{"formula": "Tm2Ni2Sn", "sg": "P4/mbm", "xc": "r2SCAN", "a-axis resistivity at 300 K [uOhm cm]": 37, "c-axis resistivity at 300 K [uOhm cm]": 16}
{"formula": "HfNiAu", "sg": "I4mm", "xc": "PBEsol + spin-orbit coupling", "a-axis resistivity at 300 K [uOhm cm]": 13, "c-axis resistivity at 300 K [uOhm cm]": 19}
{"formula": "Ho3Pd4Ge4", "sg": "Immm", "xc": "r2SCAN", "a-axis resistivity at 300 K [uOhm cm]": 52, "b-axis resistivity at 300 K [uOhm cm]": 96, "c-axis resistivity at 300 K [uOhm cm]": 91}